HfCo4Ir [F-43m] | DFT-r2SCAN | average Bader volume per Hf atom: 12.1 Å3 | average Bader volume per Co atom: 11.2 Å3 | average Bader volume per Ir atom: 19.5 Å3
Fe3Cr2Sb(PO4)6 [P1] | r2SCAN+U | ΔEf: -2.2 eV atom⁻¹